DFT results

When FeCo2Ga4 (I4/mmm) is calculated with GGA-PBEsol, the formation energy is -0.26 eV per atom.
We ran r²SCAN on Ba2AlH7 (C2/c) (at 600 K) and found that its size of cubic forces relative to harmonic forces in per cent for classical thermal motion is 30, its percentage share of four-phonon interactions in the scattering of heat-conducting phonons is 13 and its tunnelling contribution as a percentage of thermal conductivity is 23.
When tetragonal LiCm₅S₈ (#82) is calculated with r²SCAN, the energy above the ground-state hull is 15 meV per atom, the atomization energy per atom is 5.32 eV per atom, the density is 8.23 g/cc, the net magnetic moment is 7 μB per formula unit and the DFT+SOC formation energy is -2.151 eV per atom.
When rhombohedral Li₂CdSnBr₆ (#146) is calculated with r2SCAN+rVV10, the DOS-weighted average of E − E_VBM over occupied Br 4p states is -2.24 eV.
When orthorhombic ordered Ge₀.₂₅Sn₀.₇₅O₂ (#47) is calculated with r2SCAN+D3(BJ), the theoretical energy band gap is 1.67 eV.
When orthorhombic Co₂Pt₂NiAl₅ (#38) (+2.4% uniaxial strain along [010]) is calculated with r²SCAN, the total magnetic moment per atom is 0.17 μB per atom.
When α-Ba₂ZrF₈ is calculated with r2SCAN shifted to the HSE06 gap, the refractive index at 589 nm for light polarized along a is 1.57, the refractive index at 589 nm for light polarized along b is 1.59 and the refractive index nc at 589 nm is 1.59.
When cubic Mg₅Pt₁₀Si₁₆ (#216) is calculated with r²SCAN, the average on-site force constant of Mg is 62 N/m, the average on-site force constant of Pt is 189 N/m and the average on-site force constant of Si is 183 N/m.
We ran r2SCAN with HSE06 band edges on interstitial O in tetragonal zircon BiVO4 (I41/amd) (in the growth that favours it most) and found that its formation energy in the +1 charge state with the Fermi level at the valence band maximum is 1.63 eV, its formation energy in the 0 charge state with the Fermi level at the valence band maximum is 2.37 eV and its formation energy in the -2 charge state with the Fermi level at the valence band maximum is 6.15 eV.
When BaPtSi4 (C2/m) is calculated with r²SCAN, the average net Bader charge per Ba atom is 1.23 e, the average net Bader charge per Pt atom is -1.43 e and the average net Bader charge per Si atom is 0.05 e.
We ran r2SCAN+U on YCrO3 (Pnma) and found that its TN is 71 K, its TMF is 99 K, its Curie–Weiss temperature is -102 K, its bandwidth of spin-wave excitations is 18 meV and its largest spin-wave velocity is 6.1 km/s. As measured, it has a Néel temperature of 142 K (orthorhombic).
We ran LDA on rhombohedral MgSnAsSb (#160) (remark: doubtful: the gap is so narrow that the bands may be crossed or inverted) and found that its theoretical energy band gap is 0.09 eV.